We ran MACE-MPA-0 (machine-learned potential) on Al5N4P in I-4m2 (remark: without LO-TO splitting) and found that its ω_max(Γ) is 753 1/cm.
When NaUTiO5 in C2/c is calculated with r2SCAN+U, the mean Bader atomic volume of sodium is 9.8 Å^3, the mean Bader atomic volume of uranium is 15.6 Å^3, the mean Bader atomic volume of titanium is 8.6 Å^3 and the mean Bader atomic volume of oxygen is 18.9 Å^3.